First-principles data

Crystal	Symmetry	Method	Remark	Result
chalcopyrite-type CuPN2	-	first-order quasi-harmonic phonons in HSE06 (with r2SCAN's k-mesh correction)	-	orientationally averaged CLTE at T = 300 K calculated with HSE06 7.4 10⁻⁶/K; mean αL (HSE06, 300–1000 K) 8.9 10⁻⁶/K; HSE06 Grüneisen parameter γ at 300 K 1.68; isochoric temperature derivative of pressure at 300 K from the HSE06 hybrid functional 4.55 MPa/K; HSE06-calculated bulk modulus in the Reuss approximation at T = 300 K 201.9 GPa; HSE06 isobaric heat capacity at 300 K 64.0 J/(mol K)
Cu2RhMg	#119	PBEsol+DMFT	-	electronic heat capacity coefficient 4.140 mJ/(mol K²)
Sn2CuPt4Ba	#166	DFT-r2SCAN	-	E_hull 95 meV atom⁻¹; E_coh per atom 4.96 eV atom⁻¹; electronic density of states at the Fermi level N(EF) 0.40 per eV per atom; bare linear specific-heat coefficient γb 7.52 mJ/(mol K²); theoretical density 12.26 g/cm^3; formation energy with SOC -0.520 eV atom⁻¹
PrBi2O4I	P4/mmm	DFT-r2SCAN	-	isochoric molar heat capacity at 50 K 56.8 J/(mol K); isochoric molar heat capacity at 100 K 100.8 J/(mol K); isochoric molar heat capacity at 200 K 152.0 J/(mol K); isochoric molar heat capacity at 298 K 173.6 J/(mol K); isochoric molar heat capacity at 600 K 192.0 J/(mol K); isochoric molar heat capacity at 1000 K 196.8 J/(mol K)
ZnHg2KF8	#2	DFT-r2SCAN	-	E_hull 64 meV atom⁻¹; E_coh per atom 2.81 eV atom⁻¹; electronic density of states at the Fermi level N(EF) 0.25 per eV per atom; bare linear specific-heat coefficient γb 7.2 mJ/(mol K²); theoretical density 5.94 g/cm^3; formation energy with SOC -1.955 eV atom⁻¹
BiZn4Mg	#216	DFT-r2SCAN	-	E_hull 172 meV atom⁻¹; E_coh per atom 1.57 eV atom⁻¹; electronic density of states at the Fermi level N(EF) 0.29 per eV per atom; bare linear specific-heat coefficient γb 4.14 mJ/(mol K²); theoretical density 7.48 g/cm^3; formation energy with SOC 0.099 eV atom⁻¹
a-Ni–Mo–W (50 at.% Ni, 32 at.% Mo and 18 at.% W)	-	DFT-r2SCAN	a learned potential made the glass; some cells are partly ordered	density of states N(EF) 0.88 per eV per atom; bare band specific-heat coefficient γb 2.5 ×10⁻⁴ k_B/K per atom
Cu2RhPt	#225	PBEsol+DMFT	-	electronic heat capacity coefficient 22.708 mJ/(mol K²)